| compound | symmetry | case | method | heat of solution of Ca [eV] | heat of solution of Ca at saturation [eV] | change of volume by one atom of Ca [Å³] |
|---|---|---|---|---|---|---|
| C2NbTa | R-3m, rhombohedral | dilute-limit Ca incorporation | DFT-r2SCAN | 0.40 | 0.99 | 5.0 |